First-principles data

According to HSE06, Cs2F6Po (Cmcm) has a unit-cell volume of 731.5 Å³ and a number of formula units Z of 4.

At the r2SCAN level, Ga3GeNiY (I4mm) shows a unit-cell volume (24 atoms) of 415.9 Å³ and a volume per atom of 17.33 Å³.

According to SevenNet-l3i5 (machine-learned potential), TiV2C2 (R-3m) has a unit-cell volume (hexagonal axes) of 162.8 Å³ and a number of atoms in the cell of 15.

At the vdW-DF-cx level, NbO5W (I4mm) shows a unit-cell volume (14 atoms) of 256.0 Å³ and a volume per atom of 18.28 Å³.

According to MS-PBEl, O4RhTa (Cmmm) has a unit-cell volume (Z = 2) of 136.2 Å³.

At the r2SCAN+rVV10 level, AlC (R-3m) shows a unit-cell volume (hexagonal axes, Z = 24) of 550.1 Å³.

According to PBEsol, LiCu3S8 (R-3) has a unit-cell volume (hexagonal axes) of 568.1 Å³ and a number of formula units Z of 3.

At the PW91 level, Ca2AgInO4 (P4/mmm) shows a unit-cell volume (Z = 1) of 138.6 Å³.

At the r2SCAN level, CdCu2S2Se2Si (C2) shows a unit-cell volume of 330.6 Å³ and a number of atoms in the cell of 16.

At the OFR2 level, Cs2O2Zn (I4/mmm) shows a unit-cell volume (10 atoms) of 259.4 Å³.

At the r2SCAN+rVV10 level, C6H10N2O2 (P-1) shows a unit-cell volume (40 atoms) of 317.6 Å³.

According to r2SCAN, Co5S6 (R-3) has a unit-cell volume (hexagonal axes, 33 atoms) of 460.0 Å³ and a volume per atom of 13.94 Å³.

According to PBE+D3, CaIrO3 (Cmcm) has a unit-cell volume (20 atoms) of 226.6 Å³.

According to MACE-MPA-0 (machine-learned potential), CdMn3O4 (Pmmm) (remark: not the ground state) has a unit-cell volume of 97.26 Å³, a number of formula units Z of 1 and a volume per atom of 12.16 Å³.

At the r2SCAN+rVV10 level, Pb3SiTe4 (Pm-3m) shows a unit-cell volume of 257.1 Å³, a number of atoms in the cell of 8 and a volume per atom of 32.14 Å³.

According to MACE-MPA-0 (machine-learned potential), SrAg2Si2 (Fmmm) has a unit-cell volume of 417.0 Å³, a number of atoms in the cell of 20 and a volume per atom of 20.85 Å³.